DFT results

- Sc₆IrO₁₂ (R3̄): r2SCAN+rVV10 (remark: the magnetic order is undecided) total spin moment 3.00 μB/formula unit
- Ca2LaFe2GaO8 (Pm): r²SCAN total magnetic moment 0.00 μB/formula unit
- Ca₁₆Cr₁₅WO₄₈ (P1̄): r2SCAN+U total magnetic moment per formula unit 12.0 μB
- TcSi₂₃O₄₈ (C2): r²SCAN (remark: the magnetic order is undecided) net magnetic moment per f.u. 3.00 μ_B